{"compound": "PdTi3S6", "space_group": "R-3", "method": "DFT (r2SCAN)", "C_abs/V of a small sphere in water (400–700 nm) [μm²/μm³]": 16, "C_abs/V of a small sphere in water (700–1350 nm) [μm²/μm³]": 8.1}
{"compound": "Bi9I2", "space_group": "P2_1/m", "method": "r2SCAN+rVV10", "C_abs/V of a small sphere in water (400–700 nm) [μm²/μm³]": 8.2, "C_abs/V of a small sphere in water (700–1350 nm) [μm²/μm³]": 3.2}
{"compound": "Ta6MoPd", "space_group": "I4/mmm", "method": "DFT (r2SCAN)", "C_abs/V of a small sphere in water (400–700 nm) [μm²/μm³]": 13, "C_abs/V of a small sphere in water (700–1350 nm) [μm²/μm³]": 3.5}
{"compound": "Ni3Al9Si", "space_group": "P6_3/mmc", "method": "DFT (r2SCAN)", "C_abs/V of a small sphere in water (400–700 nm) [μm²/μm³]": 9.4, "C_abs/V of a small sphere in water (700–1350 nm) [μm²/μm³]": 2.5}
{"compound": "Mg3AgZn", "space_group": "Cmcm", "method": "DFT (r2SCAN)", "C_abs/V of a small sphere in water (400–700 nm) [μm²/μm³]": 7.6, "C_abs/V of a small sphere in water (700–1350 nm) [μm²/μm³]": 2.0}
{"compound": "Ag2Zn4Ga", "space_group": "C2/m", "method": "DFT (r2SCAN)", "C_abs/V of a small sphere in water (400–700 nm) [μm²/μm³]": 9.7, "C_abs/V of a small sphere in water (700–1350 nm) [μm²/μm³]": 3.4}
{"compound": "hP12-tungsten diboride", "method": "DFT (r2SCAN)", "C_abs/V of a small sphere in water (400–700 nm) [μm²/μm³]": 15, "C_abs/V of a small sphere in water (700–1350 nm) [μm²/μm³]": 4.9}
{"compound": "AgZn4Al5", "space_group": "C2/m", "method": "DFT (r2SCAN)", "C_abs/V of a small sphere in water (400–700 nm) [μm²/μm³]": 6.5, "C_abs/V of a small sphere in water (700–1350 nm) [μm²/μm³]": 0.82}
{"compound": "NiCu3", "space_group": "Fm-3m", "method": "DFT (r2SCAN)", "C_abs/V of a small sphere in water (400–700 nm) [μm²/μm³]": 20, "C_abs/V of a small sphere in water (700–1350 nm) [μm²/μm³]": 4.4}
{"compound": "ScIrSi3", "space_group": "I4mm", "method": "DFT (r2SCAN)", "C_abs/V of a small sphere in water (400–700 nm) [μm²/μm³]": 11, "C_abs/V of a small sphere in water (700–1350 nm) [μm²/μm³]": 3.7}
{"compound": "LaRh4As3", "space_group": "P4/mmm", "method": "DFT (r2SCAN)", "C_abs/V of a small sphere in water (400–700 nm) [μm²/μm³]": 19, "C_abs/V of a small sphere in water (700–1350 nm) [μm²/μm³]": 4.5}
{"compound": "FeAlSi", "space_group": "I4mm", "method": "DFT (r2SCAN)", "C_abs/V of a small sphere in water (400–700 nm) [μm²/μm³]": 5.0, "C_abs/V of a small sphere in water (700–1350 nm) [μm²/μm³]": 3.9}